r2SCAN+rVV10 predicts that Cl6 Cs2 K1 Pm1 (P21/c, No. 14) has an electron DOS effective mass of 3.7 m0, an effective density of states for electrons at T = 300 K of 1.8e+20 cm⁻³, an energy distance from the lowest conduction band to the next of 0.00 eV, a hole effective mass of 19 m0, a DOS effective mass m*_DOS (holes) of 19 m0 and an effective valence band density of states (300 K) of 2.1e+21 cm⁻³.

r2SCAN+U gives Ba2ScUO6 (Fm-3m) an electron DOS effective mass of 10 m0, an effective density of states for electrons at T = 300 K of 8.5e+20 cm⁻³, a gap to the next-higher conduction band in the same spin channel of 0.00 eV, a DOS effective mass m*_DOS (holes) of 35 m0, an effective valence band density of states (300 K) of 5.3e+21 cm⁻³ and an E(VB) − E(VB−1) in the spin channel of the valence-band maximum of 1.26 eV.

r2SCAN predicts that C2 K1 N4 Y1 (Pbcn, No. 60) has an electron DOS effective mass of 1.5 m0, an effective density of states for electrons at T = 300 K of 4.4e+19 cm⁻³, an energy distance from the lowest conduction band to the next of 0.04 eV, a hole effective mass of 4.3 m0, a DOS effective mass m*_DOS (holes) of 7.6 m0 and an effective valence band density of states (300 K) of 5.3e+20 cm⁻³.

r2SCAN predicts that Li5GaS4 (P21/m) has an electron DOS effective mass of 0.62 m0, an effective density of states for electrons at T = 300 K of 1.2e+19 cm⁻³, an energy distance from the lowest conduction band to the next of 0.54 eV, a hole effective mass of 0.88 m0, a DOS effective mass m*_DOS (holes) of 1.4 m0 and an effective valence band density of states (300 K) of 4.3e+19 cm⁻³.

r2SCAN+rVV10 predicts that Cl6 Cs1 In2 La1 (R3, No. 146) has an electron DOS effective mass of 17 m0, an effective density of states for electrons at T = 300 K of 1.7e+21 cm⁻³, an energy distance from the lowest conduction band to the next of 0.04 eV, a hole effective mass of 5.4 m0, a DOS effective mass m*_DOS (holes) of 7.8 m0 and an effective valence band density of states (300 K) of 5.4e+20 cm⁻³.

r2SCAN+rVV10 predicts that P2Se7 (P-1) has an electron DOS effective mass of 4.7 m0, an effective density of states for electrons at T = 300 K of 2.5e+20 cm⁻³, an energy distance from the lowest conduction band to the next of 0.01 eV, a hole effective mass of 1.5 m0, a DOS effective mass m*_DOS (holes) of 2.7 m0 and an effective valence band density of states (300 K) of 1.1e+20 cm⁻³.

r2SCAN+rVV10 gives C6H12N2O7Te (P-1, No. 2) an electron DOS effective mass of 2.9 m0, an effective density of states for electrons at T = 300 K of 1.2e+20 cm⁻³, an energy distance from the lowest conduction band to the next of 0.69 eV, a hole effective mass of 4.5 m0, a DOS effective mass m*_DOS (holes) of 4.6 m0 and an effective valence band density of states (300 K) of 2.5e+20 cm⁻³.

r2SCAN+rVV10 gives Dy1 K3 Pr2 Te6 (C2/m, No. 12) an electron DOS effective mass of 1.3 m0, an effective density of states for electrons at T = 300 K of 3.8e+19 cm⁻³, an energy distance from the lowest conduction band to the next of 0.22 eV, a hole effective mass of 0.55 m0, a DOS effective mass m*_DOS (holes) of 1.0 m0 and an effective valence band density of states (300 K) of 2.5e+19 cm⁻³.

r2SCAN+U gives Co2 F6 Zn1 (P-31m, No. 162) an electron DOS effective mass of 0.59 m0, an effective density of states for electrons at T = 300 K of 1.1e+19 cm⁻³, a gap to the next-higher conduction band in the same spin channel of 0.10 eV, a hole effective mass of 23 m0, a DOS effective mass m*_DOS (holes) of 23 m0 and an effective valence band density of states (300 K) of 2.8e+21 cm⁻³.

r2SCAN+rVV10 gives La1 Se6 Tb2 Tl3 (C2/m, No. 12) an electron DOS effective mass of 3.1 m0, an effective density of states for electrons at T = 300 K of 1.4e+20 cm⁻³, an energy distance from the lowest conduction band to the next of 0.01 eV, a hole effective mass of 0.31 m0, a DOS effective mass m*_DOS (holes) of 0.32 m0 and an effective valence band density of states (300 K) of 4.6e+18 cm⁻³.

r2SCAN+U predicts that Mn1 O6 Ru1 Sn1 (P42nm, No. 102) has an electron DOS effective mass of 3.3 m0, an effective density of states for electrons at T = 300 K of 1.5e+20 cm⁻³, a gap to the next-higher conduction band in the same spin channel of 0.18 eV, an energy of the opposite-spin conduction band minimum above the CBM of 1.13 eV, a hole effective mass of 1.4 m0 and a DOS effective mass m*_DOS (holes) of 3.1 m0.

r2SCAN+U gives NiMn3Cr2(PO4)6 (P1) an electron DOS effective mass of 6.2 m0, an effective density of states for electrons at T = 300 K of 3.9e+20 cm⁻³, a gap to the next-higher conduction band in the same spin channel of 0.01 eV, an energy of the opposite-spin conduction band minimum above the CBM of 0.61 eV, a hole effective mass of 3.2 m0 and a DOS effective mass m*_DOS (holes) of 2.5 m0.

r2SCAN gives O4 Se1 Tl1 (R32, No. 155) an electron DOS effective mass of 0.73 m0, an effective density of states for electrons at T = 300 K of 1.6e+19 cm⁻³, an energy distance from the lowest conduction band to the next of 2.59 eV, a hole effective mass of 5.6 m0, a DOS effective mass m*_DOS (holes) of 11 m0 and an effective valence band density of states (300 K) of 8.7e+20 cm⁻³.

r2SCAN+rVV10 predicts that Ag1 Cl8 H2 Pb1 (P-1, No. 2) has an electron DOS effective mass of 12 m0, an effective density of states for electrons at T = 300 K of 1.1e+21 cm⁻³, a gap to the next-higher conduction band in the same spin channel of 0.64 eV, a hole effective mass of 8.6 m0, a DOS effective mass m*_DOS (holes) of 12 m0 and an effective valence band density of states (300 K) of 1.1e+21 cm⁻³.

r2SCAN+rVV10 predicts that Ba4 Hf3 S10 (I4/mmm, No. 139) has an electron DOS effective mass of 0.71 m0, an effective density of states for electrons at T = 300 K of 1.5e+19 cm⁻³, an energy distance from the lowest conduction band to the next of 0.01 eV, a hole effective mass of 1.7 m0, a DOS effective mass m*_DOS (holes) of 2.8 m0 and an effective valence band density of states (300 K) of 1.2e+20 cm⁻³.

r2SCAN gives Ba1 Lu2 O4 (Cmcm, No. 63) an electron DOS effective mass of 0.61 m0, an effective density of states for electrons at T = 300 K of 1.2e+19 cm⁻³, an energy distance from the lowest conduction band to the next of 0.40 eV, a hole effective mass of 4.3 m0, a DOS effective mass m*_DOS (holes) of 7.4 m0 and an effective valence band density of states (300 K) of 5.1e+20 cm⁻³.

r2SCAN predicts that F1 O2 Sb1 (Pnna, No. 52) has an electron DOS effective mass of 0.47 m0, an effective density of states for electrons at T = 300 K of 8.2e+18 cm⁻³, an energy distance from the lowest conduction band to the next of 1.79 eV, a hole effective mass of 3.4 m0, a DOS effective mass m*_DOS (holes) of 5.8 m0 and an effective valence band density of states (300 K) of 3.5e+20 cm⁻³.

r2SCAN predicts that Lu1 O8 Rb1 S2 (P2/c, No. 13) has an electron DOS effective mass of 0.51 m0, an effective density of states for electrons at T = 300 K of 9.1e+18 cm⁻³, an energy distance from the lowest conduction band to the next of 0.22 eV, a hole effective mass of 16 m0, a DOS effective mass m*_DOS (holes) of 14 m0 and an effective valence band density of states (300 K) of 1.3e+21 cm⁻³.

r2SCAN+rVV10 predicts that Bi1 Br6 K1 Na2 (R3, No. 146) has an electron DOS effective mass of 2.7 m0, an effective density of states for electrons at T = 300 K of 1.1e+20 cm⁻³, an energy distance from the lowest conduction band to the next of 0.09 eV, a hole effective mass of 5.6 m0, a DOS effective mass m*_DOS (holes) of 10 m0 and an effective valence band density of states (300 K) of 8.2e+20 cm⁻³.

r2SCAN+rVV10 gives Cs2 Gd1 Te4 Y1 (P-3m1, No. 164) an electron DOS effective mass of 1.0 m0, an effective density of states for electrons at T = 300 K of 2.6e+19 cm⁻³, a gap to the next-higher conduction band in the same spin channel of 0.02 eV, a hole effective mass of 0.72 m0, a DOS effective mass m*_DOS (holes) of 2.3 m0 and an effective valence band density of states (300 K) of 8.9e+19 cm⁻³.

r2SCAN+rVV10 gives Cl6 Cs2 Cu2 Pb1 (C2/m, No. 12) an electron DOS effective mass of 0.39 m0, an effective density of states for electrons at T = 300 K of 6.1e+18 cm⁻³, an energy distance from the lowest conduction band to the next of 1.19 eV, a hole effective mass of 5.0 m0, a DOS effective mass m*_DOS (holes) of 7.3 m0 and an effective valence band density of states (300 K) of 4.9e+20 cm⁻³.

r2SCAN predicts that thallium metaborate (P41, No. 76) has an electron DOS effective mass of 1.1 m0, an effective density of states for electrons at T = 300 K of 3e+19 cm⁻³, an energy distance from the lowest conduction band to the next of 0.04 eV, a hole effective mass of 2.8 m0, a DOS effective mass m*_DOS (holes) of 5.1 m0 and an effective valence band density of states (300 K) of 2.9e+20 cm⁻³.

r2SCAN predicts that Na2PtF6 (P321) has an electron DOS effective mass of 28 m0, an effective density of states for electrons at T = 300 K of 3.6e+21 cm⁻³, an energy distance from the lowest conduction band to the next of 0.00 eV, a hole effective mass of 19 m0, a DOS effective mass m*_DOS (holes) of 14 m0 and an effective valence band density of states (300 K) of 1.3e+21 cm⁻³.

r2SCAN+U+rVV10 gives Br8 Cs1 Na2 W1 (P-1, No. 2) an electron DOS effective mass of 4.3 m0, an effective density of states for electrons at T = 300 K of 2.2e+20 cm⁻³, a gap to the next-higher conduction band in the same spin channel of 0.14 eV, an energy of the opposite-spin conduction band minimum above the CBM of 0.85 eV, a hole effective mass of 3.3 m0 and a DOS effective mass m*_DOS (holes) of 3.9 m0.